First-principles data

| Compound | Symmetry | Theory | Result |
|---|---|---|---|
| Ta3Mo4 | I4/mmm, #139 | r2SCAN meta-GGA | cell volume V 230.9 Å³; number of atoms in the cell 14 |
| MAX-phase Ti2GaN | - | revPBE+D3 | conventional cell volume 99.28 Å³; number of formula units Z 2 |